DFT results

## Ca2Cu3Ga5 (Ibam)
r2SCAN results
real part of the dielectric function at 633 nm: -9.8
imaginary permittivity ε″ at 633 nm: 18

## LaPdCuGa2 (I-4m2)
r2SCAN results
real part of the dielectric function at 633 nm: -5.4
imaginary permittivity ε″ at 633 nm: 11

## Ti2InS (R3m)
r2SCAN results
real part of the dielectric function at 633 nm: 5.5
imaginary permittivity ε″ at 633 nm: 23

## La3Pt3Al8 (C2/m)
r2SCAN results
real part of the dielectric function at 633 nm: -0.98
imaginary permittivity ε″ at 633 nm: 23

## Mo2C (P-31m)
r2SCAN results
real part of the dielectric function at 633 nm: 0.79
imaginary permittivity ε″ at 633 nm: 26

## Mg5Au2 (Ibam)
r2SCAN results
real part of the dielectric function at 633 nm: -18
imaginary permittivity ε″ at 633 nm: 20

## La2In3Sn (Pmm2)
r2SCAN results
real part of the dielectric function at 633 nm: -1.1
imaginary permittivity ε″ at 633 nm: 15

## Mg5Ni6Ge (Immm)
r2SCAN results
real part of the dielectric function at 633 nm: -4.9
imaginary permittivity ε″ at 633 nm: 12

## HfZrZn2 (P4/mmm)
r2SCAN results
real part of the dielectric function at 633 nm: 8.2
imaginary permittivity ε″ at 633 nm: 27

## YbAgSi (P-62m)
r2SCAN results
real part of the dielectric function at 633 nm: 6.0
imaginary permittivity ε″ at 633 nm: 13

## ZrV2B4 (Immm)
r2SCAN results
real part of the dielectric function at 633 nm: 1.0
imaginary permittivity ε″ at 633 nm: 21

## CaZnPb (P63mc)
r2SCAN results
real part of the dielectric function at 633 nm: 32
imaginary permittivity ε″ at 633 nm: 42